We ran DFT (r2SCAN) on Ag4MgSc (Cmmm) and found that its electronic density of states at the Fermi level N(EF) is 0.52 per eV per atom.

When Na2HgCdF8 (P-1) is calculated with DFT (r2SCAN), the electronic density of states at the Fermi level N(EF) is 0.19 per eV per atom.